compound & symmetry & functional & volume of the unit cell (15 atoms) [Å³] \\
\hline
Fe3Pd4Al8 & Pm-3m & r²SCAN & 210.6 \\